Simulation summary

BaSnSi3O9 in P-6c2, No. 188, valence-band holes by HSE06 with spin–orbit coupling => thermopower S with 1e+18 carriers/cm³ at 600 K 758 μV/K, thermopower S with 1e+19 carriers/cm³ at 600 K 560 μV/K, thermopower S with 1e+20 carriers/cm³ at 600 K 361 μV/K, thermopower S with 1e+21 carriers/cm³ at 600 K 164 μV/K
SrNb2O3(PO4)2 in R-3m, holes by r2SCAN with spin–orbit coupling => thermopower S with 1e+18 carriers/cm³ at 600 K 793 μV/K, thermopower S with 1e+19 carriers/cm³ at 600 K 594 μV/K, thermopower S with 1e+20 carriers/cm³ at 600 K 396 μV/K, thermopower S with 1e+21 carriers/cm³ at 600 K 194 μV/K
MgMoO4·H2O in P-1, No. 2, valence-band holes by r2SCAN with spin–orbit coupling (remark: The holes are so heavy that they may hop rather than move in bands, which the calculation assumes) => thermopower S with 1e+18 carriers/cm³ at 600 K 850 μV/K, thermopower S with 1e+19 carriers/cm³ at 600 K 651 μV/K, thermopower S with 1e+20 carriers/cm³ at 600 K 453 μV/K, thermopower S with 1e+21 carriers/cm³ at 600 K 255 μV/K
2H-WS2 in P63/mmc, holes by r2SCAN with spin–orbit coupling (remark: The undoped crystal's own electrons and holes change the coefficient by 10 μV/K or more up to 10¹⁸ per cm³ at 900 K, and the second set's often at heavier doping and lower temperature too. Those values hang on the gap, and on giving electrons and holes the same relaxation time. r2SCAN usually makes a gap too narrow. HSE06 gives these bands a gap of 1.60 eV) => thermopower S with 1e+18 carriers/cm³ at 600 K 533 μV/K, thermopower S with 1e+19 carriers/cm³ at 600 K 337 μV/K, thermopower S with 1e+20 carriers/cm³ at 600 K 158 μV/K, thermopower S with 1e+21 carriers/cm³ at 600 K 59 μV/K
gittinsite (CaZrSi2O7), valence-band holes by r2SCAN with spin–orbit coupling => thermopower S with 1e+18 carriers/cm³ at 600 K 796 μV/K, thermopower S with 1e+19 carriers/cm³ at 600 K 598 μV/K, thermopower S with 1e+20 carriers/cm³ at 600 K 400 μV/K, thermopower S with 1e+21 carriers/cm³ at 600 K 206 μV/K
Ga2Al4O8(O2) in Pnnm, electrons by r2SCAN with spin–orbit coupling => thermopower S with 1e+18 carriers/cm³ at 600 K -678 μV/K, thermopower S with 1e+19 carriers/cm³ at 600 K -480 μV/K, thermopower S with 1e+20 carriers/cm³ at 600 K -285 μV/K, thermopower S with 1e+21 carriers/cm³ at 600 K -105 μV/K
AgHgSBr in Pmma, No. 51, valence-band holes by HSE06 with spin–orbit coupling => thermopower S with 1e+18 carriers/cm³ at 600 K 762 μV/K, thermopower S with 1e+19 carriers/cm³ at 600 K 564 μV/K, thermopower S with 1e+20 carriers/cm³ at 600 K 366 μV/K, thermopower S with 1e+21 carriers/cm³ at 600 K 169 μV/K
mercury beryllium selenide Hg4BeSe5 in I-4, No. 82, valence-band holes by r2SCAN with spin–orbit coupling (remark: The undoped crystal's own electrons and holes change the coefficient by 10 μV/K or more up to 10¹⁹ per cm³ at 300 K, up to 10¹⁹ at 600 K and up to 10²⁰ at 900 K, and the second set's often at heavier doping and lower temperature too. Those values, of which some even have their sign reversed, hang on the gap, and on giving electrons and holes the same relaxation time. r2SCAN usually makes a gap too narrow. HSE06 gives these bands a gap of 0.50 eV) => thermopower S with 1e+18 carriers/cm³ at 600 K -76 μV/K, thermopower S with 1e+19 carriers/cm³ at 600 K 138 μV/K, thermopower S with 1e+20 carriers/cm³ at 600 K 218 μV/K, thermopower S with 1e+21 carriers/cm³ at 600 K 93 μV/K
ordered CdTe0.75Se0.25 in R3m, No. 160, valence-band holes by r2SCAN with spin–orbit coupling (remark: The undoped crystal's own electrons and holes change the coefficient by 10 μV/K or more up to 10¹⁹ per cm³ at 900 K, and the second set's often at heavier doping and lower temperature too. Those values hang on the gap, and on giving electrons and holes the same relaxation time. r2SCAN usually makes a gap too narrow. HSE06 gives these bands a gap of 0.91 eV) => thermopower S with 1e+18 carriers/cm³ at 600 K 484 μV/K, thermopower S with 1e+19 carriers/cm³ at 600 K 299 μV/K, thermopower S with 1e+20 carriers/cm³ at 600 K 140 μV/K, thermopower S with 1e+21 carriers/cm³ at 600 K 65 μV/K
orthorhombic Sb2O3 in Pccn, No. 56, negative charge carriers (e⁻) by r2SCAN with spin–orbit coupling => thermopower S with 1e+18 carriers/cm³ at 600 K -574 μV/K, thermopower S with 1e+19 carriers/cm³ at 600 K -376 μV/K, thermopower S with 1e+20 carriers/cm³ at 600 K -190 μV/K, thermopower S with 1e+21 carriers/cm³ at 600 K -66 μV/K
barium lanthanum magnesium oxide BaLa2MgO5 in Immm, No. 71, negative charge carriers (e⁻) by r2SCAN with spin–orbit coupling => thermopower S with 1e+18 carriers/cm³ at 600 K -595 μV/K, thermopower S with 1e+19 carriers/cm³ at 600 K -398 μV/K, thermopower S with 1e+20 carriers/cm³ at 600 K -211 μV/K, thermopower S with 1e+21 carriers/cm³ at 600 K -76 μV/K
BaH2SiP4O14 in P-1, electrons by HSE06 with spin–orbit coupling => thermopower S with 1e+18 carriers/cm³ at 600 K -504 μV/K, thermopower S with 1e+19 carriers/cm³ at 600 K -308 μV/K, thermopower S with 1e+20 carriers/cm³ at 600 K -132 μV/K